DFT results

[hybrid DFT (HSE06)] ZnGeP2(110) on CuCl(110) (remark: this method missed its lab check): VBO (film relative to the substrate) = 0.07 eV, CBO (film relative to the substrate) = -0.42 eV
[r²SCAN+rVV10] ZnSnSb2(110) on ZnTe(110) (remark: not checked against measurements): VBO (film relative to the substrate) = 0.72 eV, CBO (film relative to the substrate) = -0.80 eV
[r²SCAN+rVV10 with HSE06 band edges] AlInAs2(112) [zincblende (110)] on Ge(100), lattice match 4: VBO (film relative to the substrate) = -0.612 eV, CBO (film relative to the substrate) = 0.115 eV
[r²SCAN+rVV10 with HSE06 band edges] ZnTe(100) on orthorhombic perovskite BaTiO3(100): VBO (film relative to the substrate) = 3.19 eV, CBO (film relative to the substrate) = 1.71 eV
[r²SCAN+rVV10 with HSE06 band edges] CuAlTe2(001) on AlInAs2(001) [zincblende (100)], lattice match 4 (remark: not checked against measurements): VBO (film relative to the substrate) = 0.46 eV, CBO (film relative to the substrate) = 1.17 eV
[r²SCAN+rVV10 with HSE06 band edges] R-3c TeO3(0001) on P63/mmc MoTe2(0001): VBO (film relative to the substrate) = -2.87 eV, CBO (film relative to the substrate) = -0.933 eV
[r²SCAN+rVV10 with HSE06 band edges] CdCN2(01-12) on CaSnF6(01-12): VBO (film relative to the substrate) = 5.12 eV, CBO (film relative to the substrate) = 0.74 eV
[r²SCAN+rVV10 with HSE06 band edges] Fm-3m Xe(100) on I-42m Ag2ZnSnS4(001): VBO (film relative to the substrate) = -2.80 eV, CBO (film relative to the substrate) = 2.85 eV